DFT results

Mg3 O8 Ta2 (#15) by r2SCAN → constant-volume heat capacity at 50 K 34 J/(mol K), constant-volume heat capacity at 100 K 90 J/(mol K), constant-volume heat capacity at 200 K 182 J/(mol K), constant-volume heat capacity at 298 K 237 J/(mol K), constant-volume heat capacity at 600 K 296 J/(mol K), constant-volume heat capacity at 1000 K 313 J/(mol K)